{"formula": "W2Te3Se", "sg": "Pm", "xc": "r²SCAN+rVV10", "phonon band centre [cm⁻¹]": 148, "Debye temperature from the mean lattice vibrational frequency [K]": 283, "widest gap in the phonon density of states [cm⁻¹]": 17, "ZPE [meV atom⁻¹]": 27.5, "constant-volume specific heat (Cv, 298 K) [kJ/(kg K)]": 0.172}
{"formula": "Ag2GeSeS2", "sg": "Cmc21", "xc": "r²SCAN", "average vibrational frequency of the silver atoms [cm⁻¹]": 65, "average vibrational frequency of the germanium atoms [cm⁻¹]": 193, "average vibrational frequency of the selenium atoms [cm⁻¹]": 142, "average vibrational frequency of the sulfur atoms [cm⁻¹]": 249}
{"formula": "CaLa₂HfO₆", "sg": "P2₁/c", "xc": "r²SCAN", "average vibrational frequency of the calcium atoms [cm⁻¹]": 258, "average vibrational frequency of the lanthanum atoms [cm⁻¹]": 128, "average vibrational frequency of the hafnium atoms [cm⁻¹]": 161, "average vibrational frequency of the oxygen atoms [cm⁻¹]": 373}
{"formula": "SbF3", "sg": "Pnma", "xc": "r²SCAN+rVV10", "average vibrational frequency of the antimony atoms [cm⁻¹]": 151, "average vibrational frequency of the fluorine atoms [cm⁻¹]": 270}
{"formula": "Zn(HSO₄)₂", "sg": "P2₁/c", "xc": "r²SCAN", "average vibrational frequency of the zinc atoms [cm⁻¹]": 161, "average vibrational frequency of the hydrogen atoms [cm⁻¹]": 1618, "average vibrational frequency of the sulfur atoms [cm⁻¹]": 685, "average vibrational frequency of the oxygen atoms [cm⁻¹]": 513}
{"formula": "CuGaTeS", "sg": "I2₁2₁2₁", "xc": "r²SCAN", "average vibrational frequency of the copper atoms [cm⁻¹]": 114, "average vibrational frequency of the gallium atoms [cm⁻¹]": 168, "average vibrational frequency of the tellurium atoms [cm⁻¹]": 125, "average vibrational frequency of the sulfur atoms [cm⁻¹]": 253}
{"formula": "α-KHF2", "sg": "I4/mcm", "xc": "r²SCAN", "average vibrational frequency of the potassium atoms [cm⁻¹]": 130, "average vibrational frequency of the hydrogen atoms [cm⁻¹]": 1288, "average vibrational frequency of the fluorine atoms [cm⁻¹]": 243}
{"formula": "CoPdF₆", "sg": "R3̄", "xc": "r²SCAN+U", "average vibrational frequency of the cobalt atoms [cm⁻¹]": 222, "average vibrational frequency of the palladium atoms [cm⁻¹]": 274, "average vibrational frequency of the fluorine atoms [cm⁻¹]": 323}
{"formula": "ZnMn2O6", "sg": "P-31m", "xc": "r²SCAN+U", "average vibrational frequency of the zinc atoms [cm⁻¹]": 149, "average vibrational frequency of the manganese atoms [cm⁻¹]": 275, "average vibrational frequency of the oxygen atoms [cm⁻¹]": 431}
{"formula": "Mg₂Al₂Te₂Se₃", "sg": "P3̄m1", "xc": "r²SCAN+rVV10", "average vibrational frequency of the magnesium atoms [cm⁻¹]": 201, "average vibrational frequency of the aluminum atoms [cm⁻¹]": 300, "average vibrational frequency of the tellurium atoms [cm⁻¹]": 106, "average vibrational frequency of the selenium atoms [cm⁻¹]": 130}
{"formula": "YNiPb", "sg": "Pnma", "xc": "r²SCAN", "average vibrational frequency of the yttrium atoms [cm⁻¹]": 125, "average vibrational frequency of the nickel atoms [cm⁻¹]": 138, "average vibrational frequency of the lead atoms [cm⁻¹]": 95}